{"formula": "film of cubic TiRu(100) on cubic RuSe2(100)", "xc": "r2SCAN+rVV10 with HSE06 band edges", "remark": "this method failed a lab check: a barrier's change between two metals on one substrate", "electron injection barrier [eV]": -0.114, "hole injection barrier [eV]": 1.34}
{"formula": "Ir(001)/K-terminated cubic perovskite-structured KMgF3(001) stack", "xc": "r2SCAN+rVV10 with HSE06 band edges", "electron injection barrier [eV]": 6.29}
{"formula": "AlN(0001)–CuAl2 interface", "xc": "r2SCAN with HSE06 band edges", "remark": "this method failed its lab check", "electron injection barrier [eV]": 2.46, "hole injection barrier [eV]": 3.15}
{"formula": "film of cubic Nb3Sn(100) on cubic Y2Ti2O7(100)", "xc": "r2SCAN+rVV10 with HSE06 band edges", "remark": "this method failed a lab check: a barrier's change between two metals on one substrate", "electron injection barrier [eV]": 0.492, "hole injection barrier [eV]": 4.01}
{"formula": "GaP(110)–Y3Si5 interface", "xc": "r2SCAN with HSE06 band edges", "remark": "this method failed a lab check: a barrier's change between two contacts on one III–V crystal; this method failed a lab check: a barrier's change between two nitrides or other such compounds on Si or Ge", "electron injection barrier [eV]": 1.20, "hole injection barrier [eV]": 1.04}
{"formula": "film of hexagonal Zn(0001) on trigonal La2O3(0001), coincidence cell 2", "xc": "r2SCAN+rVV10 with HSE06 band edges", "remark": "this method failed a lab check: a barrier's change between two metals on one substrate", "electron injection barrier [eV]": 1.68, "hole injection barrier [eV]": 3.60}
{"formula": "ML GaTe contacted by TiS2", "xc": "r2SCAN+rVV10 with HSE06 band edges", "remark": "this method failed a lab check: a barrier's change between two contacts, against spectra", "electron injection barrier [eV]": 1.78, "hole injection barrier [eV]": 0.344}
{"formula": "a-Y0.6Ho0.4O1.5 on 4H-SiC", "xc": "r2SCAN with hybrid band edges", "remark": "a learned potential made the glass; this method failed a lab check: barrier for electrons; 4f levels left out", "conduction band lineup (Y0.6Ho0.4O1.5 measured from 4H-SiC) [eV]": -0.126}